First-principles data

## BaAuInGe₂ (#107)
DFT (r2SCAN) results
absorption of a small sphere in water (400 to 700 nm): 19 μm²/μm³
absorption of a small sphere in water (700 to 1350 nm): 5.1 μm²/μm³

## ordered In₀.₄Ga₀.₆ (#166)
DFT (r2SCAN) results
resistivity times mean free path along worst axis: 10.5 ×10⁻¹⁶ Ω m²